| compound | symmetry | system | functional | remark | result |
|---|---|---|---|---|---|
| orthorhombic Nb₂Ti₃B₆ | Cmmm | - | DFT (r2SCAN) | - | ε″ (interband, 3 eV) 17; ε″ (interband, 5 eV) 11 |
| rhombohedral Bi₂TeS₂ | R3m | sulfur vacancy (V_S), 3a site, fractional coordinates 0, 0, 0.83, growth limit where the defect forms most readily | r2SCAN+rVV10 with HSE06 band edges | further charges may be stable | formation energy (EF = Eg/2) 0.33 eV |
| trigonal In₂Bi₂Se₅ | P-3m1 | holes | r2SCAN with spin–orbit coupling | The undoped crystal's own electrons and holes change the coefficient by 10 μV/K or more up to 10²⁰ per cm³ at 300 K, up to 10²¹ at 600 K and up to 10²¹ at 900 K, and the second set's often at heavier doping and lower temperature too. Those values, of which some even have their sign reversed, hang on the overlap, and on giving electrons and holes the same relaxation time. r2SCAN can close a real gap. HSE06 gives these bands no gap | 300 K Seebeck coefficient when doped to 1e+18 carriers per cubic centimeter 6 uV/K; 300 K Seebeck coefficient when doped to 1e+20 carriers per cubic centimeter 11 uV/K; 300 K Seebeck coefficient when doped to 1e+21 carriers per cubic centimeter 19 uV/K |
| CsCl-type CoSi | Pm-3m | Zn substituting for Si, 1 in 16 | DFT-PBEsol | - | density of states N(E) averaged over approximately EF ± 0.4 eV 0.636 states/eV per atom; spin polarisation of the electronic states near the Fermi level -33.04 %; total spin magnetic moment of the cell 8.371 μB; largest single-site spin moment (m_max) 0.584 μB |
| rhombohedral arsenic(0001)/hexagonal molybdenum diselenide (0001) | - | - | r2SCAN+rVV10 | - | shortest interatomic distance across the interface 3.49 Å; interfacial dipole 0.135 eV |
| triclinic C₁₃H₁₆N₄OS | P-1 | - | r2SCAN+rVV10 | - | n(C 2p) per atom summed over filled states 2.7; band center ε_2p − E_VBM of occupied C states -5.24 eV; n(H 1s) per atom summed over filled states 0.6; band center ε_1s − E_VBM of occupied H states -5.69 eV; n(O 2p) per atom summed over filled states 4.6; band center ε_2p − E_VBM of occupied O states -5.27 eV |
| hexagonal PdBaKH₃ | P6₃/mmc | - | DFT (r2SCAN) | - | shortest Pd–H bond length 1.70 Å; shortest K–H bond length 2.54 Å; shortest Ba–Pd bond length 3.13 Å |
| cubic W₃Te | Pm-3n | - | HSEsol+SOC | - | calculated VBM–CBM gap 0.00 eV |
| Cd4HgSeTe4 | I-4 | - | DFT (r2SCAN) | - | a-axis lattice constant 10.24 Å; length of lattice vector c 6.477 Å; mass density 6.064 g/cm³; ⟨dNN⟩ 2.756 Å; average distance between Cd and its 4 nearest neighbours 2.797 Å |
| tetragonal Zr₅Ge₄ | P4₁2₁2 | (100) surface, top layer Ge, then half a plane of Zr and Ge | DFT (r2SCAN) | - | WF 3.96 eV |
| Cmcm NiB(110) on I41/a BaWO4(001) | - | - | r2SCAN+rVV10 with HSE06 band edges | this method failed a lab check: a barrier's change between two metals on one substrate | electron barrier height 1.95 eV; hole barrier height 4.27 eV |
| triclinic ordered InAl₀.₅Ga₀.₅BAs₃ | P1 | - | DFT (r2SCAN) | - | lowest optical-branch frequency at the BZ center (negative for an imaginary mode) 63.24 cm-1 |
| monoclinic Al₆Ag₅ | C2/m | - | hybrid DFT (HSE06) | - | density of states N(E) averaged over approximately EF ± 0.4 eV 0.262 states/eV per atom |
| orthorhombic RuSi₂ | Cmce | - | HSE06 with spin–orbit coupling | - | thermoelectric power of the undoped crystal parallel to the a axis at 600 K 656 uV/K; thermoelectric power of the undoped crystal parallel to the a axis at 900 K 530 uV/K; b-axis Seebeck coefficient αb (undoped, T = 600 K) 480 uV/K; b-axis Seebeck coefficient αb (undoped, T = 900 K) 380 uV/K; undoped thermopower at 600 K with ∇T along c 702 uV/K; undoped thermopower at 900 K with ∇T along c 546 uV/K |
| rhombohedral Ru₃Ti₂Sb₂ | R3m | arsenic incorporated on the antimony sublattice (As_Sb) (11-fold site), sublattice concentration 1/14 | hybrid DFT (HSE06) | - | calculated largest Eg near the Fermi energy 1.091 eV; calculated E_LUMO − E_HOMO 1.091 eV |
| orthorhombic Al₂SrTe₄ | Cccm | - | DFT-PBEsol | - | lowest optical-branch frequency at the BZ center (negative for an imaginary mode) 36.84 cm-1; mean clamped-ion dielectric constant 7.824; directionally averaged lattice thermal conductivity κL at 300 K 1.576 W/(m·K); lattice thermal conductivity (κxx + κyy + κzz)/3 at 300 K with one isotope per element 1.589 W/(m·K); long-wavelength index of refraction (isotropic average) 2.797 |